First-principles data

| Formula | Space group | Theory | Remark | Result |
|---|---|---|---|---|
| tetragonal GeSi5C6 | P-4m2 | r2SCAN+rVV10 | - | unit cell volume (12 atoms) 126.6 Å³; volume per atom 10.55 Å³ |
| tetragonal SnSi2 | I-4m2 | PET-OMat-S (machine-learned potential) | - | volume of the conventional unit cell (Z = 4) 301.4 Å³ |
| ZnPtSn | F-43m | r²SCAN | - | unit cell volume (12 atoms) 234.5 Å³ |
| tetragonal Sr2Ca2Sb2S | I4/mmm | PBEsol | - | unit cell volume (14 atoms) 445.7 Å³; volume per atom 31.83 Å³ |
| SrCaZr2O6 | I-42m | PBEsol | - | conventional cell volume (20 atoms) 267.1 Å³ |
| TaWMo2S8 | P3m1 | GFN1-xTB (tight binding) | doubtful: it relaxed to a cell whose proportions differ from the given one's by over 8% | cell volume V 208.1 Å³; number of formula units Z 1 |
| TiRh | P4/mmm | mBEEF | - | cell volume 29.12 Å³; number of atoms in the cell 2 |
| orthorhombic Ru2PtAl3 | Cmmm | SCAN | - | volume of the unit cell (12 atoms) 157.8 Å³ |
| Ba4VOs2O12 | R-3m | PBE+U | - | unit-cell volume (hexagonal axes) 794.6 Å³; number of formula units Z 3 |
| Y4Pt9Al24 | C2/m | r²SCAN | - | volume of the unit cell 1251 Å³; number of formula units Z 2 |
| orthorhombic Cu2SnSeS2 | Cmc2_1 | r²SCAN | - | volume of the unit cell 505.0 Å³; number of formula units Z 4 |
| trigonal MnFe2Ni9 | P-3m1 | PBEsol | - | cell volume V 128.1 Å³; number of atoms in the cell 12 |
| Ti5VGa6 | Immm | r²SCAN | - | volume of the unit cell 363.1 Å³; number of atoms in the cell 24 |
| tetragonal NiCu5 | P4/mmm | PBE | - | unit-cell volume 69.90 Å³; number of formula units Z 1; volume per atom 11.65 Å³ |
| hexagonal KBaSb | P6_3/mmc | PBEsol | - | conventional cell volume 224.6 Å³; number of atoms in the cell 6 |
| trigonal barium aluminosilicate (BaAl2Si2O8) | P-3 | MACE-MPA-0 (machine-learned potential) | - | unit cell volume (Z = 1) 196.8 Å³; volume per atom 15.14 Å³ |
| NbNi3 | Pmmn | rev-vdW-DF2 | - | volume of the unit cell (8 atoms) 97.70 Å³ |
| tetragonal magnesium hexafluorozirconate (MgZrF6) | P4/mmm | SevenNet-0 (machine-learned potential) | - | unit cell volume 137.1 Å³; number of atoms in the cell 8 |
| tetragonal RhPd4Ni4 | I4/mmm | MACE-MPA-0 (machine-learned potential) | - | volume of the unit cell 241.7 Å³; number of formula units Z 2 |
| In7GaSn4 | C2/m | r²SCAN | - | unit cell volume 662.6 Å³; number of formula units Z 2 |
| hexagonal NaLaPt10 | P6/mmm | PET-OMat-S (machine-learned potential) | - | unit cell volume (12 atoms) 224.1 Å³; volume per atom 18.68 Å³ |
| hexagonal Ba4Ge3S9Cl2 | P6_3 | RPBE | - | unit cell volume (36 atoms) 1130 Å³ |
| tetragonal Li4SO | P4/mmm | MACE-MPA-0 (machine-learned potential) | - | unit cell volume (Z = 1) 71.92 Å³ |
| orthorhombic Ba3SrZr2O8 | Amm2 | rigid-ion Morse (force field) | - | volume of the conventional unit cell 469.2 Å³; number of formula units Z 2 |